DFT results

GFN1-xTB (tight binding) gives B4PN3 [Cm] a cell volume V (Z = 2) of 118.8 Å³. DFT-r2SCAN gives V4MnRu [P4/mmm] a volume of the unit cell (6 atoms) of 78.54 Å³. SevenNet-l3i5 (machine-learned potential) gives RuFe2Al3 [P4/mmm] a unit-cell volume (6 atoms) of 73.57 Å³. r2SCAN+rVV10 predicts that SnIn2S2Te2 [R3m] has a volume of the conventional unit cell (hexagonal axes, Z = 3) of 565.9 Å³. r2SCAN+rVV10 predicts that Ta2SbO7 [P1] has a cell volume V of 972.8 Å³ and a number of atoms in the cell of 80. MACE-MPA-0 (machine-learned potential) gives KLaTi2O6 [Amm2] a volume of the unit cell of 245.5 Å³ and a number of atoms in the cell of 20. MACE-MPA-0 (machine-learned potential) predicts that TiCoAl2 [P4/mmm] has a unit cell volume of 55.97 Å³ and a number of atoms in the cell of 4. PET-OMat-S (machine-learned potential) predicts that Zr5TiNbBi [Amm2] (remark: doubtful: it relaxed to a cell whose proportions differ from the given one's by over 8%) has a unit-cell volume (Z = 2) of 351.8 Å³.